{"compound": "TmFe2SiGe", "space_group": "I4mm", "system": "1 + 1 superlattice", "method": "PBE", "spin polarisation of the electronic states near the Fermi level [%]": -74.41, "largest atomic spin magnetic moment [μB]": 1.397}
{"compound": "manganese iron nitride (Mn2Fe2N)", "space_group": "Cmmm, no. 65", "system": "-2.25% uniaxial strain along [001], other dimensions held", "method": "PBEsol", "spin polarisation of the electronic states near the Fermi level [%]": 4.31, "largest atomic spin magnetic moment [μB]": 1.697, "uniaxial stress σ (positive in tension) [GPa]": -5.168}
{"compound": "B2 TiCo", "system": "(110) face, 8.4 Å film", "method": "PBE", "spin polarisation of the electronic states near the Fermi level [%]": 23.83}
{"compound": "intermetallic MnFe2Ni2", "space_group": "I4mm, no. 107", "system": "Co_Fe (next to 8 Fe and 4 Mn), 10% Co", "method": "PBE", "spin polarisation of the electronic states near the Fermi level [%]": 0.16, "total spin moment per cell [μB]": 17.25, "largest atomic spin magnetic moment [μB]": 2.368}